Computed values

Sb2S3 [R-3m]
functional: DFT-HSE06
HSE06 electron DOS mass: 0.34 m_0
electron Fermi-surface complexity factor calculated with the HSE06 hybrid functional: 1.6
effective mass m* of electrons along the axis of smallest mass from the HSE06 hybrid functional: 0.18 m_0
HSE06 conduction-band effective mass in the heavy-mass direction: 1.75 m_0
smallest HSE06 direct gap between the first and second conduction bands near the band edge: 0.92 eV
assured Fermi surface complexity factor for electrons from HSE06: 1.6

lithium lutetium phosphide (Li3LuP2) [P-3m1]
functional: DFT-r2SCAN
density of states effective mass for electrons: 0.95 m_0
conduction band effective density of states N_c at 300 K: 2.3e+19 cm⁻³
energy separation to the next conduction band: 2.25 eV
hole effective mass: 0.36 m_0
valence-band density-of-states effective mass: 0.54 m_0
effective DOS N_v (T = 300 K): 9.8e+18 cm⁻³

Ga2(SO4)(TeO3)(OH)2 [P21/m]
functional: r²SCAN+rVV10
mean Ga Bader volume: 6.8 Å^3
mean H Bader volume: 2.5 Å^3
mean Te Bader volume: 17.0 Å^3
mean S Bader volume: 3.6 Å^3
mean O Bader volume: 14.2 Å^3

ZrCr2MnO8 [Cm]
functional: DFT-r2SCAN
crystallographic density D_x: 4.423 g/cm^3
average nearest-neighbor distance: 1.836 angstrom
a-axis length: 12.22 angstrom
b-axis lattice constant: 3.801 angstrom
lattice constant c: 6.381 angstrom
β (conventional cell): 106.6 deg